DFT results

(C2H6)(CH4)(HCl)2(PBrF2) (P1) by G₀W₀@r2SCAN -> theoretical least direct gap by G0W0, before the exciton 8.76 eV